{"formula": "Ge/Si0.1875Ge0.8125 on Ge(110)", "xc": "HSE06+SOC", "conduction band offset of Si0.1875Ge0.8125 with respect to Ge [eV]": -0.0407, "valence band offset of Ge with respect to Si0.1875Ge0.8125 [eV]": 0.129, "calculated bandgap of Ge [eV]": 0.716, "calculated bandgap of Si0.1875Ge0.8125 [eV]": 0.804}
{"formula": "IrKO3", "sg": "Pn-3, No. 201", "xc": "r2SCAN meta-GGA", "bulk modulus B_0 [GPa]": 103}
{"formula": "Au2Sn4Sr3", "sg": "C2/m, No. 12", "xc": "r2SCAN meta-GGA", "stiffness matrix element C44 [GPa]": 21.5, "stiffness matrix element C55 [GPa]": 21.5, "stiffness matrix element C66 [GPa]": 35.5, "stiffness matrix element C15 [GPa]": -2.9, "stiffness matrix element C25 [GPa]": -7.9, "stiffness matrix element C35 [GPa]": -12.8}
{"formula": "Ag2S2Sr", "sg": "P-3m1, No. 164", "xc": "r2SCAN meta-GGA", "remark": "without LO-TO splitting", "highest Γ-point phonon frequency [cm⁻¹]": 259}
{"formula": "Ba2CaF6", "sg": "Immm, No. 71", "xc": "GGA-PBEsol", "bulk modulus B_0 [GPa]": 67}
{"formula": "RbSc5Te8", "sg": "C2/m, No. 12", "case": "-2% uniaxial strain along [100]", "xc": "MACE-MPA-0+D3(BJ) (machine-learned potential)", "atomic volume [A^3/atom]": 29.9}
{"formula": "Fm-3m LaMg3(100) on R-3m Bi2Te3(0001)", "xc": "r2SCAN+rVV10", "remark": "this method failed a lab check: work of separation", "separation work [J m-2]": 1.80}
{"formula": "orthorhombic MgSiN2", "sg": "Pna21", "case": "Re substituting for Mg, 12.5% Re", "xc": "GGA-PBEsol", "remark": "doubtful: differences from other cells or methods may come from unequal k-meshes, smearings or other settings", "largest single-site spin moment (m_max) [μB]": 0.410}